Calculated properties

GGA-PBEsol predicts that Co₅Ge₃ (space group Cmmm, No. 65) (ε_biax = +2.4% in the (010) plane) has a longest distance from Co to its first shell of neighbours of 2.804 Å and a strain normal to the (010) plane of -2.341 %.